First-principles data

When ZrCu₄Ga (space group No. 216) is calculated with HSE12 (remark: without LO-TO splitting), the maximum zone-center phonon frequency (no LO-TO splitting) is 325 1/cm.
When Hf₂GeSb (space group No. 160) is calculated with DFT (r2SCAN), the absorptive part ε_2 of the interband dielectric function averaged from 800 to 2500 nm is 16.
When Sr3Al2Ge4 (space group C2/m) is calculated with DFT (r2SCAN), the electric field gradient (EFG) V_zz at aluminum nuclei is 1.66 ×10²¹ V/m², the asymmetry parameter η of the Al EFG tensor is 0.77, the Al NQCC (absolute value) is 5.87 MHz and the highest pure quadrupole resonance frequency of aluminum is 1.61 MHz.
When v(Se) (q = 0) (site 3 of 3) in Sc₆BSe₅ (space group No. 12) (supercell of 36 atoms) is calculated with DFT (LDA), the mean density of states in a window of roughly ±0.4 eV centred on E_F is 0.477 states/eV per atom.
When Cs2Rb2IrO4 (space group C2/m) is calculated with hybrid DFT (HSE06), the computed smallest direct band-gap energy E_g,dir is 2.38 eV.
When Sr2Rh3Ga5 (space group Ibam) is calculated with DFT (r2SCAN), the partial DOS of Sr 4d states at E_F per eV and Sr atom is 0.40, the partial DOS of Rh 4d states at E_F per eV and Rh atom is 0.49, the partial DOS of Ga 4s states at E_F per eV and Ga atom is 0.045 and the partial DOS of Ga 4p states at E_F per eV and Ga atom is 0.45.
We ran DFT (r2SCAN) on SrPd4In6 (space group I-42m) and found that its bulk modulus is 83 GPa.
When a (100)-oriented Rh₂CoSb surface (space group No. 139) (5.9 Å thick film) is calculated with DFT (LDA) (remark: doubtful: it includes the strain energy of another functional's geometry), the γ_surf is 2.13 J/m2.